DFT results

LiIrS2 (P-3m1) by PBEsol => mean atomic volume 15.5 Å³ per atom
strontium stannate/K0.5Ag0.5Ta0.75Sb0.25O3 heterojunction on K0.5Ag0.5Ta0.75Sb0.25O3(001) by a dielectric-dependent hybrid+SOC (remark: this method failed a lab check: barrier for electrons) => conduction band offset (K0.5Ag0.5Ta0.75Sb0.25O3 relative to SrSnO3) -0.0639 eV
C18H10ClN3O3 (P-1) by r²SCAN+rVV10 => N 2p orbital occupancy per atom 3.5, centre of gravity of the occupied N 2p states with respect to the top of the valence band -4.60 eV, Cl 3p orbital occupancy per atom 5.1, centre of gravity of the occupied Cl 3p states with respect to the top of the valence band -3.44 eV
MgCdZn2Se4 (I-42m), N-for-Se substitution, under the most favorable growth conditions for the defect by r²SCAN+rVV10 with HSE06 band edges (remark: further charges may be stable) => ΔHf (EF = E_VBM + Eg/2) 2.12 eV
NiPt2Au (P4/mmm) by r2SCAN => σ_abs/V for a small spherical nanoparticle in water at λ = 400–700 nm 16 μm²/μm³, σ_abs/V for a small spherical nanoparticle in water at λ = 700–1350 nm 3.2 μm²/μm³
BSe (R-3m) by r²SCAN+rVV10 => rigidity modulus 40 GPa, Young's modulus 95 GPa
Gd7O12 (R-3) by r2SCAN => bulk modulus 138 GPa
B2 RuGa (Pm-3m), +0.75% biaxial strain in the (001) plane by optB88-vdW => near-Fermi-level density of states (DOS, window half-width ≈ 0.2 eV) 0.965 states/eV per atom, mean carrier speed at the Fermi energy 4.570 10⁵ m/s, total energy per atom referenced to zero strain 1.412 meV atom⁻¹, half-trace of the in-plane stress tensor (compression negative) 2.018 GPa
Cu2WTe4 (I-42m) by r²SCAN and r²SCAN+rVV10 => electronic dielectric constant 10.6, ε_ion 0.45, RI 3.25, birefringence 0.254, sub-bandgap reflectance 0.280, electronic polarisability 35.4 Å³ per formula unit
RbGd2F7 (Cmmm) by r2SCAN => ⟨μ_spin(Gd)⟩ including induced moments 7 Bohr magnetons
La2CuGaSe5 (Cmc2_1), Mg-for-Cu substitution by r²SCAN+rVV10 with HSE06 band edges (remark: further charges may be stable) => trap level Et − Ev (0/+1) 1.39 eV, trap depth Ec − Et (0/+1) 0.01 eV
MnCrN2 (P63/mmc) by r2SCAN => Drude plasma energy ħΩ_p 2.31 eV, rms band velocity at the Fermi level 2.80 ×10⁵ m/s, ρ0λ product 26.4 ×10⁻¹⁶ Ω m², plasma frequency along the direction where it is lowest 2.06 eV, maximum plasma energy ħω_p 2.43 eV, figure of merit ρλ along the optimal transport axis 23.5 ×10⁻¹⁶ Ω m²
Sc5CoGa2 (Pbam) by r2SCAN => formation energy from the elements -0.45 eV per atom
CaZn2MnF8 (I-4) by HSE06 => theoretical min. direct gap 5.40 eV
cubic hafnium oxide (110) on top of barium stannate (110) by r²SCAN+rVV10 with HSE06 band edges => valence band offset (HfO2 relative to BaSnO3) 0.717 eV, conduction band offset (HfO2 relative to BaSnO3) 3.56 eV
Sr6GaAl (I4/mmm) by r2SCAN => mean net atomic charge of Sr from Bader analysis 0.66 e, mean net atomic charge of Ga from Bader analysis -1.93 e, mean net atomic charge of Al from Bader analysis -2.02 e
Na2ZnSiSe4 (I-4), at 4 GPa by vdW-DF => harmonic average of the effective mass of holes over crystal directions 0.512 mₑ
K2TiF6 (P6_3mc), positive charge carriers (holes) by r²SCAN+SOC (remark: The holes are so heavy that they may hop rather than move in bands, which the calculation assumes) => highest power factor normalised by the relaxation time at 300 K 11 ×10¹⁰ W/(m K² s), highest power factor normalised by the relaxation time at 600 K 11 ×10¹⁰ W/(m K² s), highest power factor normalised by the relaxation time at 900 K 11 ×10¹⁰ W/(m K² s)
Rb2Li4BiSb (Pmm2) by r²SCAN+rVV10 => E_hull 1 meV atom⁻¹, atomization energy per atom 2.33 eV per atom, mass density 3.68 g cm⁻³, ΔHf (incl. SOC) -0.633 eV per atom
Ta4W3Fe (Pmmm) by r2SCAN => abs(m_spin) on Fe (SOC) 1.60 Bohr magnetons
Sr(PF6)2 (P-4m2) by r²SCAN+SOC => spin splitting of the valence band 0.00 meV, CB spin splitting 0.00 meV
(311) cubic BAs surface (F-43m) by PBEsol (remark: may be polar) => surface energy per unit area 1.67 J/m^2
Li8Au (I4/mmm) by PBEsol => formation energy from the elements -0.16 eV per atom
CdMnS2 (P3m1) by r2SCAN => Vzz at the Cd nucleus -0.132 ×10²¹ V/m², EFG asymmetry (Cd) 0.42, Vzz at the Mn nucleus -0.38 ×10²¹ V/m², EFG asymmetry (Mn) 0.32, absolute value of the nuclear quadrupole coupling constant of manganese 3.00 MHz, highest NQR transition frequency for Mn 0.884 MHz